DFT results

DFT-r2SCAN gives SnAu (Pm-3m) a volume of the unit cell (2 atoms) of 43.68 Å³ and a volume per atom of 21.84 Å³.
DFT-PBE gives NiCu (P-6m2) a cell volume V of 22.73 Å³ and a number of formula units Z of 1.
PBE+D3(BJ) gives selenium disulphide (C2) a conventional cell volume (6 atoms) of 142.3 Å³.
DFT-r2SCAN gives ScRu2Al (P4/mmm) a unit cell volume (Z = 1) of 58.88 Å³ and a volume per atom of 14.72 Å³.
DFT-PBE gives strontium dibromide (P-3m1) a volume of the conventional unit cell (Z = 1) of 129.8 Å³ and a volume per atom of 43.28 Å³.
r²SCAN+rVV10 gives wurtz-stannite HgCu2SiS4 a unit cell volume of 303.4 Å³, a number of atoms in the cell of 16 and a volume per atom of 18.96 Å³.
DFT-PBE predicts that indium monophosphide has a unit cell volume of 211.4 Å³ and a number of atoms in the cell of 8.
DFT-PBEsol predicts that InGa3Al4N8 (Cm) has a unit-cell volume (32 atoms) of 364.2 Å³.
SOGGA predicts that Os2Pu (Fd-3m) has a conventional cell volume (24 atoms) of 411.4 Å³ and a volume per atom of 17.14 Å³.
vdW-DF3-opt1 gives Al3AuRu2 (Cmmm) a unit cell volume (Z = 2) of 168.0 Å³.
optB88-vdW predicts that MoWGe2Si2 (P4/mmm) has a unit-cell volume (6 atoms) of 89.08 Å³.
DFT-PBEsol gives Tl3Co (P42/mnm) a cell volume V of 356.0 Å³ and a number of formula units Z of 4.
r²SCAN+SOC predicts that VTa4N5 (P-6m2) has a cell volume V of 103.6 Å³ and a number of formula units Z of 1.
r²SCAN+D3(BJ) gives Bi4SSeTe4 (Pm) a cell volume V of 322.6 Å³ and a number of formula units Z of 1.
r²SCAN+rVV10 gives InHSeS (Cmc21) a volume of the conventional unit cell of 337.1 Å³ and a number of formula units Z of 4.
PET-OMat-S (machine-learned potential) gives TiNbCN (P3m1) a unit-cell volume (4 atoms) of 44.14 Å³ and a volume per atom of 11.04 Å³.
DFT-r2SCAN gives Cu2Pd9Ni (P4/mmm) a unit cell volume of 169.3 Å³ and a number of atoms in the cell of 12.
DFT-HSE06 predicts that Ag4SnGe3P4H12I12 (P1) has a unit cell volume of 1063 Å³, a number of formula units Z of 1 and a volume per atom of 29.54 Å³.
HSE03 gives Ag2ScPd2 (C2/m) a cell volume (Z = 2) of 169.9 Å³.
MACE-MPA-0 (machine-learned potential) predicts that RbAuSeTe2 (C2/c) has a unit cell volume of 743.2 Å³ and a number of atoms in the cell of 20.
DFT-PBE predicts that Cs2PtC2 (P-3m1) has a conventional cell volume of 150.9 Å³ and a number of formula units Z of 1.
DFT (LDA) gives Fe2MnScC (P4/mmm) (remark: doubtful) a volume of the conventional unit cell (5 atoms) of 53.12 Å³ and a volume per atom of 10.62 Å³.
DFT-HSE06 predicts that ZnSr2TeO6 (C2/m) has a unit cell volume (Z = 2) of 251.6 Å³.
optB88-vdW gives wurtzite boron monophosphide a volume of the unit cell (4 atoms) of 47.30 Å³ and a volume per atom of 11.83 Å³.